{"compound": "YTa₂B₃", "space_group": "Cmcm, No. 63", "system": "spin polarisation off", "method": "PBE", "cell volume per atom [Å³/atom]": 13.6}
{"compound": "Co₂CrS₆", "space_group": "Pnnm, No. 58", "method": "PBE", "cell volume per atom [Å³/atom]": 14.3}
{"compound": "infinite-layer CaCuO₂", "system": "ε_biax = -1% in the (100) plane", "method": "PBEsol", "cell volume per atom [Å³/atom]": 11.3}
{"compound": "Li₄ScTaN₄", "space_group": "P2/m, No. 10", "method": "r²SCAN", "cell volume per atom [Å³/atom]": 9.4}